We ran r2SCAN on rhombohedral K2Mg2Zn15 in R-3m, No. 166 and found that its total magnetic moment is 0.00 μB/formula unit.
We ran r2SCAN on Rb2Cr2O3F2 in Cm and found that its magnetic moment is 0.00 μB/formula unit.
When cubic Ba6S8Zr in Fm-3m, No. 225 is calculated with r2SCAN, the magnetic moment is 0.00 μB/formula unit.
When hexagonal TiZn2 in P63/mmc, No. 194 is calculated with PBE (remark: doubtful), the net moment is 1.22 μB/formula unit.
We ran r2SCAN+U on monoclinic F12Rb2SrV3 in C2/m, No. 12 and found that its total magnetic moment is 7.00 μB/formula unit.
When tetragonal BaCaCr2O6 in P4/mmm, No. 123 is calculated with PBE (remark: not the ground state), the total magnetic moment is 3.99 μB/formula unit.
We ran r2SCAN on rhombohedral TcTi3Zr5 in R3, No. 146 and found that its total magnetic moment per formula unit is 0.00 μB.
When LaMnBiO6 in P312 is calculated with PBEsol+U (remark: not the ground state), the total magnetic moment is 3.00 μB/formula unit.